Calculated properties

| formula | symmetry | theory | result |
|---|---|---|---|
| Sc6MgBi2 | P-62m | r2SCAN | ε_2^inter(3 eV) 10; ε_2^inter(5 eV) 11 |
| Nb2Mn | I4/mmm | r2SCAN | ε_2^inter(0.5 eV) 59; ε_2^inter(0.75 eV) 38; ε_2^inter(1 eV) 28; ε_2^inter(1.25 eV) 31; ε_2^inter(1.5 eV) 41; ε_2^inter(2 eV) 42 |
| La2InSi2 | Pbam | r2SCAN | ε_2^inter(3 eV) 13; ε_2^inter(5 eV) 7.9 |
| Ca3Pd3Al | Cmcm | r2SCAN | ε_2^inter(3 eV) 5.2; ε_2^inter(5 eV) 4.1 |
| Mn6NiRh | P4/mmm | r2SCAN | ε_2^inter(0.5 eV) 24; ε_2^inter(0.75 eV) 20; ε_2^inter(1 eV) 22; ε_2^inter(1.25 eV) 30; ε_2^inter(1.5 eV) 35; ε_2^inter(2 eV) 34 |
| Y5CSe4 | I4/mmm | r2SCAN | ε_2^inter(0.5 eV) 27; ε_2^inter(0.75 eV) 16; ε_2^inter(1 eV) 8.0; ε_2^inter(1.25 eV) 3.8; ε_2^inter(1.5 eV) 2.5; ε_2^inter(2 eV) 4.0 |
| Sc4PSe3 | I4/mmm | r2SCAN | ε_2^inter(3 eV) 4.3; ε_2^inter(5 eV) 8.6 |
| La2PtAg | P21/m | r2SCAN | ε_2^inter(3 eV) 7.4; ε_2^inter(5 eV) 5.9 |
| LaRuIrP2 | P4/nmm | r2SCAN | ε_2^inter(0.5 eV) 32; ε_2^inter(0.75 eV) 22; ε_2^inter(1 eV) 24; ε_2^inter(1.25 eV) 20; ε_2^inter(1.5 eV) 18; ε_2^inter(2 eV) 12 |
| Sc2Ni | Pnma | r2SCAN | ε_2^inter(0.5 eV) 63; ε_2^inter(0.75 eV) 34; ε_2^inter(1 eV) 21; ε_2^inter(1.25 eV) 19; ε_2^inter(1.5 eV) 21; ε_2^inter(2 eV) 19 |
| Ti3Rh3Ge2Si | P-62m | r2SCAN | ε_2^inter(0.5 eV) 47; ε_2^inter(0.75 eV) 31; ε_2^inter(1 eV) 29; ε_2^inter(1.25 eV) 27; ε_2^inter(1.5 eV) 27; ε_2^inter(2 eV) 22 |
| Au4Si | C2221 | r2SCAN | ε_2^inter(3 eV) 13; ε_2^inter(5 eV) 6.0 |
| Y2AuSb4 | P-4m2 | r2SCAN+rVV10 | ε_2^inter(3 eV) 14; ε_2^inter(5 eV) 7.7 |
| Cs2PaW3O12 | R-3m | r2SCAN | ε_2^inter(0.5 eV) 0.31; ε_2^inter(0.75 eV) 0.12; ε_2^inter(1 eV) 0.17; ε_2^inter(1.25 eV) 0.19; ε_2^inter(1.5 eV) 0.19; ε_2^inter(2 eV) 0.07 |
| Ba3Pd2Ag7 | R-3m | r2SCAN | ε_2^inter(0.5 eV) 71; ε_2^inter(0.75 eV) 47; ε_2^inter(1 eV) 33; ε_2^inter(1.25 eV) 23; ε_2^inter(1.5 eV) 16; ε_2^inter(2 eV) 11 |
| Gd2Be2GeSi | P-6m2 | r2SCAN | ε_2^inter(3 eV) 12; ε_2^inter(5 eV) 9.1 |
| YSc2InC | P4/mmm | r2SCAN | ε_2^inter(3 eV) 11; ε_2^inter(5 eV) 6.9 |
| Ca8Pd2In | C2/m | r2SCAN | ε_2^inter(3 eV) 4.0; ε_2^inter(5 eV) 3.7 |
| Pt6AuZn | P4/mmm | r2SCAN | ε_2^inter(0.5 eV) 118; ε_2^inter(0.75 eV) 89; ε_2^inter(1 eV) 45; ε_2^inter(1.25 eV) 31; ε_2^inter(1.5 eV) 30; ε_2^inter(2 eV) 20 |
| Nb5Rh | Cmmm | r2SCAN | ε_2^inter(0.5 eV) 98; ε_2^inter(0.75 eV) 73; ε_2^inter(1 eV) 65; ε_2^inter(1.25 eV) 56; ε_2^inter(1.5 eV) 48; ε_2^inter(2 eV) 34 |
| Sr3In2Ga9 | Immm | r2SCAN | ε_2^inter(0.5 eV) 97; ε_2^inter(0.75 eV) 52; ε_2^inter(1 eV) 33; ε_2^inter(1.25 eV) 24; ε_2^inter(1.5 eV) 24; ε_2^inter(2 eV) 27 |
| Sr3In2Al2 | Immm | r2SCAN | ε_2^inter(0.5 eV) 20; ε_2^inter(0.75 eV) 23; ε_2^inter(1 eV) 18; ε_2^inter(1.25 eV) 19; ε_2^inter(1.5 eV) 21; ε_2^inter(2 eV) 13 |
| body-centered tetragonal In | - | r2SCAN | ε_2^inter(0.5 eV) 54; ε_2^inter(0.75 eV) 35; ε_2^inter(1 eV) 25; ε_2^inter(1.25 eV) 26; ε_2^inter(1.5 eV) 41; ε_2^inter(2 eV) 13 |
| ScRhAu2 | I-4m2 | r2SCAN | ε_2^inter(0.5 eV) 4.8; ε_2^inter(0.75 eV) 12; ε_2^inter(1 eV) 19; ε_2^inter(1.25 eV) 25; ε_2^inter(1.5 eV) 29; ε_2^inter(2 eV) 26 |